## P63/mmc Ti(0001) on C2/m In2Ge2O7(010), fit 3
r²SCAN+rVV10 results
shortest distance across the interface: 1.91 Å
interfacial dipole shift: 0.461 eV

## UNaKF6 (P-3)
r²SCAN+U results
hull distance: 0.0 meV atom⁻¹
crystallographic density D_x: 5.27 g/cm³

## Zn2MgO3 (Imm2), Li atom occupying a Zn lattice site (Li_Zn), in the growth that favours it most
r²SCAN with HSE06 band edges results
remark: further charges may be stable
ΔH_f (E_F = E_VBM + E_g/2): 0.90 eV

## Al5Ag3S9 (P1), P atom occupying a S lattice site (P_S)
the study of a defect (r²SCAN, against HSE06's band edges, with one trapped carrier's self-interaction removed) results
defect formation enthalpy at mid-gap E_F under the growth conditions most favourable to the defect: -0.38 eV